r²SCAN+D3(BJ) predicts that CaSn3Zn2O6 in Cmm2 has a volume of the unit cell of 412.0 Å³ and a number of atoms in the cell of 24.